{"formula": "V2GaO4", "sg": "No. 141", "xc": "r²SCAN+U", "O 2p orbital occupancy per atom": 5.0, "mean energy of the filled oxygen 2p states measured from the Fermi level [eV]": -5.56}
{"formula": "Bi6Ba4Se13", "sg": "No. 11", "xc": "r²SCAN+rVV10", "Ba 5p orbital occupancy per atom": 6.0, "occupied Ba 5p band center relative to the valence band maximum [eV]": -12.57, "Bi 6s orbital occupancy per atom": 2.0, "occupied Bi 6s band center relative to the valence band maximum [eV]": -10.34, "Bi 6p orbital occupancy per atom": 2.3, "Se 4p orbital occupancy per atom": 4.8}
{"formula": "ThSe2O7", "sg": "No. 14", "xc": "r²SCAN", "Th 6d orbital occupancy per atom": 1.3, "occupied Th 6d band center relative to the valence band maximum [eV]": -3.62, "Th 5f orbital occupancy per atom": 0.5, "occupied Th 5f band center relative to the valence band maximum [eV]": -2.21, "Se 4p orbital occupancy per atom": 1.7, "occupied Se 4p band center relative to the valence band maximum [eV]": -4.86}
{"formula": "Ga12RhMg6", "sg": "No. 148", "xc": "r²SCAN", "Rh 4d orbital occupancy per atom": 8.5, "mean energy of the filled rhodium 4d states measured from the Fermi level [eV]": -3.20, "Ga 4s orbital occupancy per atom": 1.3, "mean energy of the filled gallium 4s states measured from the Fermi level [eV]": -6.30, "Ga 4p orbital occupancy per atom": 2.4, "mean energy of the filled gallium 4p states measured from the Fermi level [eV]": -3.75}
{"formula": "AuPd2AgF8", "sg": "No. 2", "xc": "r²SCAN+rVV10", "Ag 4d orbital occupancy per atom": 9.5, "occupied Ag 4d band center relative to the valence band maximum [eV]": -2.63, "Pd 4d orbital occupancy per atom": 8.3, "occupied Pd 4d band center relative to the valence band maximum [eV]": -1.62, "Au 5d orbital occupancy per atom": 9.2, "occupied Au 5d band center relative to the valence band maximum [eV]": -2.70}
{"formula": "Sn3CuRh4Sr2", "sg": "No. 115", "xc": "r²SCAN", "Rh 4d orbital occupancy per atom": 8.6, "mean energy of the filled rhodium 4d states measured from the Fermi level [eV]": -2.23, "Cu 3d orbital occupancy per atom": 9.8, "mean energy of the filled copper 3d states measured from the Fermi level [eV]": -2.40, "Sn 5s orbital occupancy per atom": 1.5, "mean energy of the filled tin 5s states measured from the Fermi level [eV]": -7.89}
{"formula": "V3Mo2Cr2", "sg": "C2/m", "xc": "r²SCAN", "V 3d orbital occupancy per atom": 3.9, "mean energy of the filled vanadium 3d states measured from the Fermi level [eV]": -1.63, "Mo 4d orbital occupancy per atom": 5.4, "mean energy of the filled molybdenum 4d states measured from the Fermi level [eV]": -2.32, "Cr 3d orbital occupancy per atom": 5.1, "mean energy of the filled chromium 3d states measured from the Fermi level [eV]": -1.84}
{"formula": "RuGaAcO6", "sg": "No. 163", "xc": "r²SCAN", "Ga 4s orbital occupancy per atom": 0.5, "occupied Ga 4s band center relative to the valence band maximum [eV]": -5.64, "Ga 4p orbital occupancy per atom": 0.7, "occupied Ga 4p band center relative to the valence band maximum [eV]": -4.05, "Ac 6d orbital occupancy per atom": 0.9, "occupied Ac 6d band center relative to the valence band maximum [eV]": -3.21}
{"formula": "IrRuMnV", "sg": "No. 216", "xc": "r²SCAN", "V 3d orbital occupancy per atom": 3.8, "mean energy of the filled vanadium 3d states measured from the Fermi level [eV]": -2.89, "Mn 3d orbital occupancy per atom": 5.5, "mean energy of the filled manganese 3d states measured from the Fermi level [eV]": -3.06, "Ru 4d orbital occupancy per atom": 7.4, "mean energy of the filled ruthenium 4d states measured from the Fermi level [eV]": -3.08}
{"formula": "Mn5MgBr12", "sg": "No. 12", "xc": "r²SCAN+U+rVV10", "Mn 3d orbital occupancy per atom": 5.2, "occupied Mn 3d band center relative to the valence band maximum [eV]": -3.30, "Br 4p orbital occupancy per atom": 5.6, "occupied Br 4p band center relative to the valence band maximum [eV]": -2.27}
{"formula": "Ce3SiN5", "sg": "No. 140", "xc": "r²SCAN", "N 2p orbital occupancy per atom": 4.0, "mean energy of the filled nitrogen 2p states measured from the Fermi level [eV]": -3.28}
{"formula": "Zn6SrBa5", "sg": "No. 65", "xc": "r²SCAN", "Ba 5p orbital occupancy per atom": 6.0, "mean energy of the filled barium 5p states measured from the Fermi level [eV]": -14.06, "Zn 3d orbital occupancy per atom": 10, "mean energy of the filled zinc 3d states measured from the Fermi level [eV]": -7.21}
{"formula": "Au3NiLa3", "sg": "No. 44", "xc": "r²SCAN", "Au 5d orbital occupancy per atom": 9.5, "mean energy of the filled gold 5d states measured from the Fermi level [eV]": -5.00}
{"formula": "IrHoSi3", "sg": "No. 107", "xc": "r²SCAN", "Ho 5d orbital occupancy per atom": 2.2, "mean energy of the filled holmium 5d states measured from the Fermi level [eV]": -3.61, "Ir 5d orbital occupancy per atom": 8.1, "mean energy of the filled iridium 5d states measured from the Fermi level [eV]": -4.20, "Si 3p orbital occupancy per atom": 2.7, "mean energy of the filled silicon 3p states measured from the Fermi level [eV]": -4.62}
{"formula": "C10H7Br2NO2", "sg": "No. 2", "xc": "r²SCAN+rVV10", "C 2p orbital occupancy per atom": 2.6, "occupied C 2p band center relative to the valence band maximum [eV]": -5.25, "H 1s orbital occupancy per atom": 0.6, "occupied H 1s band center relative to the valence band maximum [eV]": -6.22, "O 2p orbital occupancy per atom": 4.4, "occupied O 2p band center relative to the valence band maximum [eV]": -4.08}
{"formula": "Ag(C6H4N2)2(NO3)", "sg": "No. 5", "xc": "r²SCAN+rVV10", "Ag 4d orbital occupancy per atom": 9.8, "occupied Ag 4d band center relative to the valence band maximum [eV]": -1.85, "C 2p orbital occupancy per atom": 2.4, "occupied C 2p band center relative to the valence band maximum [eV]": -5.67, "O 2p orbital occupancy per atom": 4.5, "occupied O 2p band center relative to the valence band maximum [eV]": -3.74}
{"formula": "ZnV2O10P2", "sg": "No. 43", "xc": "r²SCAN+U", "Zn 3d orbital occupancy per atom": 10, "occupied Zn 3d band center relative to the valence band maximum [eV]": -5.77, "V 3d orbital occupancy per atom": 2.9, "occupied V 3d band center relative to the valence band maximum [eV]": -3.20, "P 3p orbital occupancy per atom": 1.0, "occupied P 3p band center relative to the valence band maximum [eV]": -6.23}
{"formula": "Ir4SrSi2", "sg": "No. 136", "xc": "r²SCAN", "Ir 5d orbital occupancy per atom": 8.1, "mean energy of the filled iridium 5d states measured from the Fermi level [eV]": -3.25, "Si 3p orbital occupancy per atom": 2.9, "mean energy of the filled silicon 3p states measured from the Fermi level [eV]": -4.22}
{"formula": "AuPd5Fe6", "sg": "No. 71", "xc": "r²SCAN", "Fe 3d orbital occupancy per atom": 6.5, "mean energy of the filled iron 3d states measured from the Fermi level [eV]": -3.18, "Pd 4d orbital occupancy per atom": 9.3, "mean energy of the filled palladium 4d states measured from the Fermi level [eV]": -3.51, "Au 5d orbital occupancy per atom": 9.6, "mean energy of the filled gold 5d states measured from the Fermi level [eV]": -5.42}
{"formula": "CaCoGa5", "sg": "P4/mmm", "xc": "r²SCAN", "Co 3d orbital occupancy per atom": 8.0, "mean energy of the filled cobalt 3d states measured from the Fermi level [eV]": -1.64, "Ga 4s orbital occupancy per atom": 1.2, "mean energy of the filled gallium 4s states measured from the Fermi level [eV]": -6.16, "Ga 4p orbital occupancy per atom": 2.1, "mean energy of the filled gallium 4p states measured from the Fermi level [eV]": -3.31}
{"formula": "C18H16ClNO", "sg": "No. 4", "xc": "r²SCAN+rVV10", "C 2p orbital occupancy per atom": 2.8, "occupied C 2p band center relative to the valence band maximum [eV]": -4.65, "H 1s orbital occupancy per atom": 0.7, "occupied H 1s band center relative to the valence band maximum [eV]": -5.47, "O 2p orbital occupancy per atom": 4.3, "occupied O 2p band center relative to the valence band maximum [eV]": -3.77}
{"formula": "NiCr3P6O24", "sg": "No. 1", "xc": "r²SCAN+U", "O 2p orbital occupancy per atom": 4.9, "mean energy of the filled oxygen 2p states measured from the Fermi level [eV]": -3.28}
{"formula": "NbZr3Hf", "sg": "No. 2", "xc": "r²SCAN", "Hf 5d orbital occupancy per atom": 3.0, "mean energy of the filled hafnium 5d states measured from the Fermi level [eV]": -1.49, "Zr 4d orbital occupancy per atom": 3.1, "mean energy of the filled zirconium 4d states measured from the Fermi level [eV]": -1.48, "Nb 4d orbital occupancy per atom": 4.3, "mean energy of the filled niobium 4d states measured from the Fermi level [eV]": -1.54}
{"formula": "Ga6YCa", "sg": "No. 25", "xc": "r²SCAN", "Y 4d orbital occupancy per atom": 2.2, "mean energy of the filled yttrium 4d states measured from the Fermi level [eV]": -2.34, "Ga 4s orbital occupancy per atom": 1.1, "mean energy of the filled gallium 4s states measured from the Fermi level [eV]": -6.16, "Ga 4p orbital occupancy per atom": 2.1, "mean energy of the filled gallium 4p states measured from the Fermi level [eV]": -3.58}
{"formula": "MoLuO4Cl", "sg": "No. 2", "xc": "r²SCAN", "O 2p orbital occupancy per atom": 4.7, "occupied O 2p band center relative to the valence band maximum [eV]": -2.85, "Cl 3p orbital occupancy per atom": 5.5, "occupied Cl 3p band center relative to the valence band maximum [eV]": -1.07}
{"formula": "InZnAg3", "sg": "No. 2", "xc": "r²SCAN", "In 5p orbital occupancy per atom": 2.8, "mean energy of the filled indium 5p states measured from the Fermi level [eV]": -3.43}
{"formula": "Ga3Pd2", "sg": "No. 164", "xc": "r²SCAN", "Pd 4d orbital occupancy per atom": 9.2, "mean energy of the filled palladium 4d states measured from the Fermi level [eV]": -3.91, "Ga 4s orbital occupancy per atom": 1.1, "mean energy of the filled gallium 4s states measured from the Fermi level [eV]": -6.92, "Ga 4p orbital occupancy per atom": 2.0, "mean energy of the filled gallium 4p states measured from the Fermi level [eV]": -3.87}
{"formula": "Pd2Ni2TiHf2As4", "sg": "No. 6", "xc": "r²SCAN", "Hf 5d orbital occupancy per atom": 3.1, "mean energy of the filled hafnium 5d states measured from the Fermi level [eV]": -3.24, "Ti 3d orbital occupancy per atom": 2.9, "mean energy of the filled titanium 3d states measured from the Fermi level [eV]": -2.36, "Ni 3d orbital occupancy per atom": 8.9, "mean energy of the filled nickel 3d states measured from the Fermi level [eV]": -2.29}
{"formula": "CuNiCaP2", "sg": "No. 119", "xc": "r²SCAN", "Ni 3d orbital occupancy per atom": 9.0, "mean energy of the filled nickel 3d states measured from the Fermi level [eV]": -2.11, "Cu 3d orbital occupancy per atom": 9.7, "mean energy of the filled copper 3d states measured from the Fermi level [eV]": -3.97, "P 3p orbital occupancy per atom": 4.1, "mean energy of the filled phosphorus 3p states measured from the Fermi level [eV]": -4.73}
{"formula": "PtZr2Ge2", "sg": "No. 127", "xc": "r²SCAN", "Ge 4p orbital occupancy per atom": 2.9, "mean energy of the filled germanium 4p states measured from the Fermi level [eV]": -4.27}
{"formula": "PtSr2O4", "sg": "No. 64", "xc": "r²SCAN", "Pt 5d orbital occupancy per atom": 7.6, "occupied Pt 5d band center relative to the valence band maximum [eV]": -4.03, "O 2p orbital occupancy per atom": 5.1, "occupied O 2p band center relative to the valence band maximum [eV]": -2.95}
{"formula": "Au4NbTa", "sg": "No. 65", "xc": "r²SCAN", "Ta 5d orbital occupancy per atom": 4.0, "mean energy of the filled tantalum 5d states measured from the Fermi level [eV]": -2.54, "Nb 4d orbital occupancy per atom": 4.4, "mean energy of the filled niobium 4d states measured from the Fermi level [eV]": -2.37, "Au 5d orbital occupancy per atom": 9.6, "mean energy of the filled gold 5d states measured from the Fermi level [eV]": -4.98}